Computed values

crystal	space group	case	experimental value	method	remark	result
Sc3InAl	Cmcm	-	-	DFT-r2SCAN	-	field gradient Vzz (In) -10.4 ×10²¹ V/m²; field gradient's asymmetry (In) 0.01; quadrupole coupling size (In) 194 MHz; highest NQR line (In) 32.4 MHz; field gradient Vzz (Al) -2.51 ×10²¹ V/m²; field gradient's asymmetry (Al) 0.01
C15H13HgNOS2	Cc	-	-	r²SCAN+rVV10	-	mean Bader basin volume (N) 13.7 Å³; mean Bader basin volume (H) 6.4 Å³; mean Bader basin volume (Hg) 25.9 Å³; mean Bader basin volume (C) 10.6 Å³; mean Bader basin volume (O) 17.7 Å³; mean Bader basin volume (S) 24.4 Å³
CuFe2(AsO4)2(OH)2	P-1	-	-	r²SCAN+U shifted to the HSE06 gap	-	refractive index at long wavelengths 1.85; electronic permittivity 3.43; refractive index at 589 nm 1.89; birefringence at long wavelengths 0.063; birefringence at 589 nm 0.072; Abbe number 29
Ga3Al5PAs7	R3m	on the lattice of In3Al5PAs7	-	DFT-r2SCAN	-	electron effective mass 0.08 electron masses
Mg13In3	Amm2	-	-	DFT-r2SCAN	-	elastic constant (C11) 63.4 GPa; elastic constant (C12) 29.3 GPa; elastic constant (C13) 35.4 GPa; elastic constant (C22) 70.1 GPa; elastic constant (C23) 24.4 GPa; elastic constant (C33) 66.8 GPa
Ba4Au2AsP	P2/m	-	-	r²SCAN+rVV10	-	elastic constant (C44) 25.2 GPa; elastic constant (C55) 22.0 GPa; elastic constant (C66) 16.5 GPa; elastic constant (C15) -12.8 GPa; elastic constant (C25) 9.2 GPa; elastic constant (C35) -1.3 GPa
CuGa4AlTe8	P-42m	-	-	r²SCAN+rVV10 and r²SCAN	signs depend on the cell's orientation	piezoelectric stress coefficient (e14) -0.03 C/m²; piezoelectric stress coefficient (e36) -0.06 C/m²
Cs2RbScBr6	Pmmn	-	-	r²SCAN+rVV10	-	energy above hull 34 meV/atom; cohesive energy 3.57 eV/atom; density 3.65 g/cm³
C54 RuAl2	-	-	-	DFT-PBEsol	without LO-TO splitting	highest zone-center phonon 470 cm⁻¹
NiTi3S6	P-31c	-	-	DFT-r2SCAN	without LO-TO splitting	highest zone-center phonon 404 cm⁻¹
InP0.111Sb0.889	F-43m	random alloy	-	r²SCAN+rVV10	-	volume 33.5 Å³ per atom
C3S2	Cmce	at 1 GPa	-	HSE06+D3	-	calculated smallest direct gap 2.530 eV
ordered Sn0.4Si0.6	Imm2	at 4.5 GPa	-	DFT-r2SCAN	-	lowest optical phonon at the zone centre (negative if imaginary) 36.64 cm⁻¹
Sr2ScGaS5	Cmc2_1	hole transport	-	r²SCAN with spin–orbit coupling	-	highest power factor over relaxation time (300 K) 7.0 ×10¹⁰ W/(m K² s); highest power factor over relaxation time (600 K) 16 ×10¹⁰ W/(m K² s); highest power factor over relaxation time (900 K) 25 ×10¹⁰ W/(m K² s)
K4Tl3ScO8	R-3m	-	-	DFT-r2SCAN	-	mean Bader charge (K) 0.82 e; mean Bader charge (Tl) 1.50 e; mean Bader charge (Sc) 2.11 e; mean Bader charge (O) -1.24 e
α-quartz GeO2	P3_121	-	longitudinal speed of sound = 4.1 km/s (α-quartz, polycrystal), transverse speed of sound = 2.55 km/s (α-quartz, polycrystal); GeO2 (amorphous): Debye temperature = 309 K (low-temperature limit)	DFT-r2SCAN	-	bulk over shear modulus 1.51; longitudinal sound speed 4.28 km/s; transverse sound speed 2.54 km/s; mean sound speed 2.81 km/s; Debye temperature 350 K; minimum lattice thermal conductivity 0.91 W/(m K)
amorphous Si33Se67 (at.%)	-	-	-	r²SCAN with HSE06's shift	a learned potential made the glass	refractive index at 1550 nm 2.096
Pb2Bi2Se5	P-3m1	-	-	r²SCAN+rVV10 and r²SCAN	-	electron Frohlich coupling 0.569; electron polaron binding 11 meV; electron polaron mass 0.21 m_e; hole Frohlich coupling 0.700; hole polaron binding 13 meV; hole polaron mass 0.34 m_e
Zr4AlSn	I422	-	-	DFT-r2SCAN	-	electrons per atom (filled shells, Zr 4d) 3.1; band centre from the Fermi level (filled shells, Zr 4d) -1.11 eV; electrons per atom (filled shells, Al 3p) 2.4; band centre from the Fermi level (filled shells, Al 3p) -2.03 eV; electrons per atom (filled shells, Sn 5s) 1.2; band centre from the Fermi level (filled shells, Sn 5s) -7.97 eV
CdInSbS	R3m	-	-	r²SCAN+rVV10	-	mean phonon frequency 139 cm-1; Debye temperature of the mean phonon frequency 267 K; widest phonon gap 37 cm-1; zero point energy 25.9 meV/atom; isochoric specific heat at 298 K 0.250 J/(g K)
Sb2TeSe2	P-3m1	-	-	r²SCAN+rVV10	-	density 5.94 g/cm³; energy above competing phases 53 meV/atom; cohesive energy 2.87 eV/atom
Ca3NiMnO6	R-3c	-	-	r²SCAN+U shifted to the HSE06 gap	-	onset of direct absorption at 1 per μm 4.25 eV; calculated onset above band gap 0.16 eV; onset of direct absorption at 10 per μm 4.55 eV; direct absorption at 589 nm 0.00 per μm; efficiency of an ideal solar cell 0.5 μm thick by direct absorption 0.0 %
Sr2NiGe3	Pmm2	-	-	DFT-r2SCAN	-	interband ε2 (0.5 eV) 14; interband ε2 (0.75 eV) 15; interband ε2 (1 eV) 17; interband ε2 (1.25 eV) 13; interband ε2 (1.5 eV) 15; interband ε2 (2 eV) 14
BaPtAuZn2	I4mm	-	-	DFT-r2SCAN	-	electrons per atom (filled shells, Ba 5p) 6.0; band centre from the Fermi level (filled shells, Ba 5p) -13.61 eV; electrons per atom (filled shells, Pt 5d) 9.5; band centre from the Fermi level (filled shells, Pt 5d) -3.00 eV; electrons per atom (filled shells, Au 5d) 9.8; band centre from the Fermi level (filled shells, Au 5d) -4.87 eV